Computed values

SnHgCu2Te2S2 (space group Fmm2) was studied in r2SCAN+rVV10, where its Sn 5p PDOS per atom integrated over occupied states equals 2.1, its Te 5s PDOS per atom integrated over occupied states equals 1.8, its mean energy of the filled tellurium 5s states measured from the Fermi level equals -11.75 eV, its Te 5p PDOS per atom integrated over occupied states equals 4.6, its mean energy of the filled tellurium 5p states measured from the Fermi level equals -3.16 eV and its S 3p PDOS per atom integrated over occupied states equals 4.8.
BiSbO4 (space group P21/c) was studied in DFT (r2SCAN), where its Sb 5p PDOS per atom integrated over occupied states equals 1.1, its occupied Sb 5p band center relative to the valence band maximum equals -5.33 eV, its O 2p PDOS per atom integrated over occupied states equals 5.0 and its occupied O 2p band center relative to the valence band maximum equals -3.10 eV.
AlIn2NaCl6 (space group P-3m1) was studied in r2SCAN+rVV10, where its In 5s PDOS per atom integrated over occupied states equals 1.9, its occupied In 5s band center relative to the valence band maximum equals -1.63 eV, its In 5p PDOS per atom integrated over occupied states equals 0.7, its Al 3p PDOS per atom integrated over occupied states equals 1.6, its Cl 3p PDOS per atom integrated over occupied states equals 5.5 and its occupied Cl 3p band center relative to the valence band maximum equals -2.47 eV.
Within r2SCAN+rVV10, C12H13NO5 (space group P2_1) is found to have a N 2p PDOS per atom integrated over occupied states of 3.6 and an occupied N 2p band center relative to the valence band maximum of -3.99 eV.
Pd7MnSb2As2 (space group I4/mmm) was studied in DFT (r2SCAN), where its Sb 5p PDOS per atom integrated over occupied states equals 3.1, its mean energy of the filled antimony 5p states measured from the Fermi level equals -3.24 eV, its As 4s PDOS per atom integrated over occupied states equals 1.7, its mean energy of the filled arsenic 4s states measured from the Fermi level equals -11.36 eV, its As 4p PDOS per atom integrated over occupied states equals 3.4 and its mean energy of the filled arsenic 4p states measured from the Fermi level equals -3.74 eV.
GaVTaC (space group P-3m1) was studied in DFT (r2SCAN), where its Ga 4p PDOS per atom integrated over occupied states equals 2.2, its mean energy of the filled gallium 4p states measured from the Fermi level equals -3.45 eV, its C 2p PDOS per atom integrated over occupied states equals 3.3 and its mean energy of the filled carbon 2p states measured from the Fermi level equals -4.95 eV.
Within r2SCAN+rVV10, ZnTmCsS3 (space group Cmcm) is found to have a Cs 5p PDOS per atom integrated over occupied states of 6.0, an occupied Cs 5p band center relative to the valence band maximum of -7.56 eV, a Tm 5d PDOS per atom integrated over occupied states of 1.9, a Zn 3d PDOS per atom integrated over occupied states of 10, an occupied Zn 3d band center relative to the valence band maximum of -6.12 eV and a S 3p PDOS per atom integrated over occupied states of 5.0.
LaAcInN3 (space group P21/m) was studied in DFT (r2SCAN), where its N 2p PDOS per atom integrated over occupied states equals 4.0 and its occupied N 2p band center relative to the valence band maximum equals -1.62 eV.
CeY3S6 (space group P21/m) was studied in DFT (r2SCAN), where its Ce 5d PDOS per atom integrated over occupied states equals 1.7, its Ce 4f PDOS per atom integrated over occupied states equals 1.2, its occupied Ce 4f band center relative to the valence band maximum equals -0.23 eV, its Y 4d PDOS per atom integrated over occupied states equals 1.7, its S 3p PDOS per atom integrated over occupied states equals 4.7 and its occupied S 3p band center relative to the valence band maximum equals -2.97 eV.
Within r2SCAN+rVV10, USc2K3Te6 (space group C2/m) is found to have a K 3p PDOS per atom integrated over occupied states of 6.0, an occupied K 3p band center relative to the valence band maximum of -14.96 eV, a Sc 3d PDOS per atom integrated over occupied states of 1.6, an occupied Sc 3d band center relative to the valence band maximum of -2.87 eV, a U 6d PDOS per atom integrated over occupied states of 2.0 and a U 5f PDOS per atom integrated over occupied states of 3.2.
Within r2SCAN+rVV10, C15H17NO2 (space group P2_1) is found to have a N 2p PDOS per atom integrated over occupied states of 3.1 and an occupied N 2p band center relative to the valence band maximum of -5.40 eV.
Within DFT (r2SCAN), In2Mg2La (space group I4/mmm) is found to have an In 5p PDOS per atom integrated over occupied states of 3.0 and a mean energy of the filled indium 5p states measured from the Fermi level of -1.92 eV.